First-principles data

| Formula | Symmetry | System | Functional | Remark | Result |
|---|---|---|---|---|---|
| ordered Ga0.75Al0.25Sb | P-43m, No. 215 | electrons as charge carriers | r2SCAN+SOC | The undoped crystal's own electrons and holes change the coefficient by 10 μV/K or more up to 10¹⁸ per cm³ at 600 K and up to 10¹⁹ at 900 K, and the second set's often at heavier doping and lower temperature too. Those values hang on the gap, and on giving electrons and holes the same relaxation time. r2SCAN usually makes a gap too narrow. HSE06 gives these bands a gap of 0.83 eV | maximum S²σ/τ at 300 K 12 ×10¹⁰ W/(m K² s); maximum S²σ/τ at 600 K 42 ×10¹⁰ W/(m K² s); maximum S²σ/τ at 900 K 83 ×10¹⁰ W/(m K² s) |
| ordered Hf0.75Ti0.25O2 | P-1, No. 2 | electrons as charge carriers | r2SCAN+SOC | The electrons are so heavy that they may hop rather than move in bands, which the calculation assumes | maximum S²σ/τ at 300 K 4.6 ×10¹⁰ W/(m K² s); maximum S²σ/τ at 600 K 3.7 ×10¹⁰ W/(m K² s); maximum S²σ/τ at 900 K 3.3 ×10¹⁰ W/(m K² s) |
| Sr2ZnGe2OS6 | P-421m, No. 113 | electrons as charge carriers | r2SCAN+SOC | - | maximum power factor per unit relaxation time (PF/τ) for Seebeck magnitudes ≥ 100 μV/K at 300 K 2.2 ×10¹⁰ W/(m K² s) |
| HfGeTe4 | Cmc21, No. 36 | electrons as charge carriers | HSE06+SOC | - | maximum S²σ/τ at 300 K 8.1 ×10¹⁰ W/(m K² s); maximum S²σ/τ at 600 K 20 ×10¹⁰ W/(m K² s); maximum S²σ/τ at 900 K 30 ×10¹⁰ W/(m K² s) |